Simulation summary

Calculations on Ba3NbFe2S9 (P-3m1) with DFT-HSE06 yield a cell volume V (15 atoms) of 338.0 Å³ and a volume per atom of 22.53 Å³.
Calculations on TaRh2B4 (Immm) with DFT-PBEsol yield a volume of the conventional unit cell of 131.0 Å³ and a number of formula units Z of 2.
With DFT-PBE, we obtain for Ag4CuNiSn2 (Pmm2) a unit-cell volume of 140.2 Å³ and a number of atoms in the cell of 8.
With SevenNet-l3i5 (machine-learned potential), we obtain for Fe2Ni3Pd (P4/mmm) a unit cell volume of 71.68 Å³ and a number of atoms in the cell of 6.
Calculations on Ta2AgAl3 (P63/mmc) with DFT-r2SCAN yield a unit-cell volume (12 atoms) of 189.4 Å³.
Calculations on Gd3BiO3 (C2/m) with r2SCAN+rVV10 yield a unit cell volume (28 atoms) of 542.6 Å³.
Calculations on YRhC2 (C2) with SevenNet-l3i5 (machine-learned potential) yield a unit-cell volume of 108.1 Å³ and a number of formula units Z of 2.
With DFT-PBEsol, we obtain for ThNi2B2C (Fmmm) a unit-cell volume of 269.0 Å³, a number of atoms in the cell of 24 and a volume per atom of 11.21 Å³.
Calculations on Cs3CePu2Se6 (C2/m) with r2SCAN+rVV10 yield a unit-cell volume of 819.1 Å³ and a number of formula units Z of 2.
Calculations on NaCuTe (P4/nmm) with DFT (LDA) yield a conventional cell volume (6 atoms) of 125.7 Å³.
Calculations on In5AlP2As4 (R3) with DFT-PBEsol yield a cell volume (hexagonal axes) of 943.2 Å³ and a number of formula units Z of 3.
With DFT-r2SCAN, we obtain for antimony pentoxide (Sb2O5) (C2/c) a volume of the conventional unit cell (Z = 4) of 322.8 Å³.
Calculations on Sb2O3 (R-3c) with DFT-r2SCAN yield a cell volume V (hexagonal axes) of 467.2 Å³ and a number of atoms in the cell of 30.
Calculations on Li5Cr2H13 (P1) with DFT-r2SCAN yield a unit cell volume (Z = 1) of 170.4 Å³.
Calculations on HfZr2Ni3 (Amm2) with DFT-PBE yield a volume of the conventional unit cell of 398.5 Å³ and a number of atoms in the cell of 24.
With DFT-r2SCAN, we obtain for Pd2CuIn (Fm-3m) a volume of the conventional unit cell of 244.3 Å³, a number of formula units Z of 4 and a volume per atom of 15.27 Å³.
Calculations on Li15CuNi4(PO4)8 (P1) with r2SCAN+U yield a unit-cell volume (Z = 1) of 640.8 Å³ and a volume per atom of 10.68 Å³.
With DFT (LDA), we obtain for antimony sulfobromide (SbSBr) (Pnma) a volume of the unit cell of 296.3 Å³ and a number of formula units Z of 4.
With DFT-r2SCAN, we obtain for Ba3As2Si2 (Immm) a conventional cell volume (14 atoms) of 422.6 Å³ and a volume per atom of 30.18 Å³.
Calculations on Sc8SnSi3N2 (Amm2) with DFT-r2SCAN yield a cell volume of 522.0 Å³ and a number of formula units Z of 2.
Calculations on vanadium nitride (VN) (I41md) with DFT-r2SCAN yield a unit-cell volume of 67.84 Å³, a number of formula units Z of 4 and a volume per atom of 8.480 Å³.
With HSE06+D3, we obtain for BaPbI2F2 (P4/nmm) a unit cell volume (12 atoms) of 312.7 Å³.
Calculations on Ca3SO5 (Imm2) with MACE-MPA-0 (machine-learned potential) yield a volume of the conventional unit cell (Z = 2) of 270.5 Å³ and a volume per atom of 15.03 Å³.
Calculations on TiV2CrC4 (R3m) with DFT-PBEsol yield a unit cell volume (hexagonal axes) of 212.3 Å³ and a number of formula units Z of 3.
Calculations on stannite-type Cu2ZnGeTe4 with DFT-r2SCAN yield a volume of the unit cell of 435.2 Å³ and a number of formula units Z of 2.
With SevenNet-0+D3(BJ) (machine-learned potential), we obtain for cubic CsGeI3 (Pm-3m) a unit-cell volume of 203.4 Å³, a number of formula units Z of 1 and a volume per atom of 40.68 Å³.
Calculations on PbTaSe2 (P-6m2) with vdW-DF-cx yield a cell volume of 95.48 Å³ and a number of atoms in the cell of 4.
With DFT-HSE06, we obtain for Zn4Hg2Se4TeS (Cm) a volume of the unit cell (Z = 2) of 612.4 Å³ and a volume per atom of 25.52 Å³.
Calculations on Sc2HfRu3Si3 (Amm2) with DFT-r2SCAN yield a volume of the unit cell of 277.4 Å³ and a number of formula units Z of 2.
With LAK, we obtain for zinc-blende SiSn a volume of the conventional unit cell (8 atoms) of 227.1 Å³.
With MACE-MPA-0 (machine-learned potential), we obtain for BiMn2ScO6 (R3) a unit-cell volume (hexagonal axes, Z = 3) of 368.9 Å³.
Calculations on Hf2SiGeO8 (Pmma) with DFT-HSE06 yield a volume of the conventional unit cell (24 atoms) of 250.5 Å³ and a volume per atom of 10.44 Å³.